Computed values

DFT (PBE) gives Mg8Ni4B (magnesium nickel boride) (space group #227) a unit cell volume of 1690 Å³ and a number of formula units Z of 8.
r2SCAN+SOC predicts that cesium hexafluorohafnate (space group #164) has a conventional cell volume of 175.7 Å³, a number of atoms in the cell of 9 and a volume per atom of 19.52 Å³.
DFT (PBEsol) predicts that RbKCu2O2 (rubidium potassium copper oxide) (space group #38) has a volume of the unit cell of 265.8 Å³, a number of formula units Z of 2 and a volume per atom of 22.15 Å³.
MACE-MPA-0 (machine-learned potential) gives ordered W0.2Mo0.8C (space group #38) a unit-cell volume of 205.8 Å³ and a number of atoms in the cell of 20.
DFT (PBEsol) gives Cu3Au-type Pt3V a unit cell volume of 57.76 Å³, a number of atoms in the cell of 4 and a volume per atom of 14.44 Å³.
DFT (PBEsol) predicts that Sc4Ga3N7 (space group Immm) has a volume of the conventional unit cell (Z = 2) of 292.6 Å³ and a volume per atom of 10.45 Å³.
DFT (PBEsol) gives GaHg2AgSe2S2 (space group #8) a conventional cell volume (16 atoms) of 395.0 Å³.
PET-OMat-S (machine-learned potential) gives Bi4SeS5 (space group #11) a unit cell volume of 539.3 Å³, a number of formula units Z of 2 and a volume per atom of 26.96 Å³.
r2SCAN+rVV10 predicts that KNaO (potassium sodium oxide) (space group #129) has a unit cell volume (6 atoms) of 95.46 Å³.
rev-vdW-DF2 gives ErAsTe (space group #62) a cell volume (Z = 4) of 293.2 Å³.
DFT (PBEsol) gives Sc2AlN3 (space group P-3m1) a unit cell volume of 61.23 Å³ and a number of atoms in the cell of 6.
Stillinger-Weber (force field) gives Cd6S5Se (space group #157) a cell volume V of 303.5 Å³ and a number of formula units Z of 1.
DFT (PBE) gives the Ti-Co compound TiCo (space group #221) (remark: not the ground state) a volume of the unit cell (2 atoms) of 26.61 Å³ and a volume per atom of 13.30 Å³.
r2SCAN meta-GGA gives CaTc2Ge2 (calcium technetium germanide) (space group #12) a unit cell volume of 182.8 Å³ and a number of atoms in the cell of 10.
r2SCAN meta-GGA gives Sr2ZnSeO6 (space group Fm-3m) a cell volume of 465.6 Å³ and a number of atoms in the cell of 40.
MACE-MPA-0 (machine-learned potential) predicts that Ga6PN5 (space group #8) has a unit cell volume (24 atoms) of 329.4 Å³.
SevenNet-l3i5 (machine-learned potential) gives LiCuF2 (lithium copper fluoride) (space group #166) a unit cell volume (hexagonal axes, Z = 3) of 132.7 Å³.
r2SCAN meta-GGA gives RbVF4 (rubidium vanadium fluoride) (space group #127) a cell volume V (Z = 2) of 184.2 Å³.
PET-OMat-S+D3(BJ) (machine-learned potential) gives ordered GaTe0.25Se0.25S0.5 (space group #8) a volume of the conventional unit cell (16 atoms) of 395.8 Å³.
HSE06+D3(BJ) gives NbSnS4 (niobium tin sulfide) (space group #10) a conventional cell volume of 122.5 Å³ and a number of formula units Z of 1.
r2SCAN+rVV10 gives Sr2PdSb (space group P21/m) a unit cell volume of 246.7 Å³ and a number of atoms in the cell of 8.
HSE12s predicts that Pt3IrSi2 (platinum iridium silicide) (space group #115) has a cell volume of 89.32 Å³ and a number of atoms in the cell of 6.
DFT-LDA predicts that triiron silicide (space group #225) has a cell volume of 162.9 Å³, a number of formula units Z of 4 and a volume per atom of 10.18 Å³.
DFT (PBEsol) gives Mg2CdZn3O6 (magnesium cadmium zinc oxide) (space group #156) a cell volume V (12 atoms) of 121.2 Å³ and a volume per atom of 10.10 Å³.